NdReGe [P4/nmm] by TM (remark: another spin order may be lower) → total magnetic moment 3.27 μB/formula unit
CaCuF6 [R-3] by LDA (remark: another spin order may be lower) → total magnetic moment 0.99 μB/formula unit
Ti5Ru2O2 [I4/mmm] by r²SCAN → total magnetic moment 0.00 μB/formula unit
LuYFe3Co [R-3m] by r²SCAN → total magnetic moment 6.91 μB/formula unit